First-principles data

Task: estimate the HSE06+SOC result for electrons in scheelite-type LiBiF4.
Answer: Seebeck coefficient at 300 K (doping 1e+18 per cm³) -763 μV/K, Seebeck coefficient at 300 K (doping 1e+19 per cm³) -564 μV/K, Seebeck coefficient at 300 K (doping 1e+20 per cm³) -366 μV/K and Seebeck coefficient at 300 K (doping 1e+21 per cm³) -170 μV/K

Q: What does DFT (r2SCAN) give for the (101) surface of TbCo2In (Pmma) (ending in Tb over Co)?
A: The work function is 3.07 eV.

Q: What does hybrid DFT (HSE06) give for C7H4N2O2Se (P21, No. 4)?
A: The calculated least direct gap is 2.96 eV and the calculated band gap with spin-orbit coupling is 2.96 eV.

Task: estimate the hybrid DFT (HSE06) result for tetragonal SRO (I4/mcm, No. 140) (at 4.5 GPa).
Answer: calculated band gap 0.00 eV
Experiment gives SrRuO3 (phase not stated) at ambient pressure a band gap of 0 eV (metallic, no gap).

Q: What does PET-OMat-S (machine-learned potential) give for ZnSnBi2 (P4/mmm)?
A: The volume is 27.4 Å³ per atom.

Q: What does hybrid DFT (HSE06) give for Mg_Si–Ti_Si in beta-silicon nitride (P63/m, No. 176)?
A: The transition level above valence band (0/-1) is 1.07 eV, the transition level below conduction band (0/-1) is 4.70 eV, the transition level above valence band (-1/-2) is 1.33 eV and the transition level below conduction band (-1/-2) is 4.45 eV.

Task: estimate the r2SCAN shifted to the HSE06 gap result for PtSnSe (P213, No. 198).
Answer: direct absorption at 589 nm 50 per μm and efficiency of an ideal solar cell 0.5 μm thick by direct absorption 19.8 %

Task: estimate the r2SCAN+rVV10 with HSE06 band edges result for a Dy-on-Ag substitution in In₂AgSbTe₂ (No. 36) (remark: further charges may be stable; 4f levels left out).
Answer: transition level above valence band (+2/0) 0.36 eV and transition level below conduction band (+2/0) 0.11 eV